First-principles data

HSE06+BSE run on tetragonal MgBr₂ [I4̄2d], on the lattice of MgCl2 finished: refractive index at 589 nm with excitons = 1.936
HSE06+BSE run on wurtzite AlN, +1% uniaxial strain along [0001] finished: refractive index at 589 nm with excitons = 2.231 [experimental value: unstrained AlN (wurtzite, P63mc): refractive index = 2.2 (300 K)]